Calculated properties

Cd2 F1 N1 in No. 141 / r2SCAN+rVV10 / unit cell volume (16 atoms) 228.0 Å³
rock-salt indium nitride in No. 225 / revTPSS / unit cell volume (Z = 4) 102.3 Å³
Ag1 Rb1 S1 in No. 63 / r2SCAN+rVV10 / unit cell volume 341.5 Å³ / number of atoms in the cell 12
Cu2 Te1 Y2 in No. 187 / PET-OMAD-S (machine-learned potential) / unit cell volume (5 atoms) 112.2 Å³
As1 Ge1 N1 Pb1 in No. 156 / DFT-LDA / unit cell volume 72.48 Å³ / number of formula units Z 1 / volume per atom 18.12 Å³
Ga3 N4 Sb1 in No. 215 / GFN1-xTB (tight binding) / unit cell volume 108.6 Å³ / number of formula units Z 1
ScOF (scandium oxyfluoride) in No. 31 / r2SCAN meta-GGA / unit cell volume 75.54 Å³ / number of atoms in the cell 6 / volume per atom 12.59 Å³
La1 Mn1 Pd1 Sb2 in No. 129 / DFT (PBEsol) / unit cell volume 216.8 Å³ / number of atoms in the cell 10